DFT results

## Pt3AuBi8 (R-3)
r²SCAN, harmonic results
r2SCAN phonon entropy S$_{ph}$(298 K): 570 J/(mol K)
highest q = 0 phonon frequency from the analytic part of the r2SCAN dynamical matrix: 141 cm-1
r²SCAN minimum phonon frequency (negative if imaginary, otherwise set to 0): 0 cm-1
minimum optical phonon frequency at q = 0 (r2SCAN, imaginary given as negative): 42 cm-1
first moment of the normalized r2SCAN phonon density of states: 92 cm-1
r2SCAN zero-point vibrational energy: 17.2 meV atom⁻¹

## B$_2$HfTaW (P4$_2$/mnm)
r²SCAN, harmonic results
r2SCAN phonon entropy S$_{ph}$(298 K): 110.5 J/(mol K)
highest q = 0 phonon frequency from the analytic part of the r2SCAN dynamical matrix: 628 cm-1
r²SCAN minimum phonon frequency (negative if imaginary, otherwise set to 0): 0 cm-1
minimum optical phonon frequency at q = 0 (r2SCAN, imaginary given as negative): 129 cm-1
first moment of the normalized r2SCAN phonon density of states: 316 cm-1
r2SCAN zero-point vibrational energy: 58.8 meV atom⁻¹

## zirconium nitride (ZrN) (P6$_3$/mmc)
r²SCAN, harmonic results
r2SCAN phonon entropy S$_{ph}$(298 K): 35.4 J/(mol K)
highest q = 0 phonon frequency from the analytic part of the r2SCAN dynamical matrix: 582 cm-1
r²SCAN minimum phonon frequency (negative if imaginary, otherwise set to 0): 0 cm-1
minimum optical phonon frequency at q = 0 (r2SCAN, imaginary given as negative): 107 cm-1
first moment of the normalized r2SCAN phonon density of states: 355 cm-1
r2SCAN zero-point vibrational energy: 66.0 meV atom⁻¹
lab value: ZrN (Fm-3m): standard entropy = 9.29 cal/(mol K) (298 K, S298 - S0, without zero-point entropy)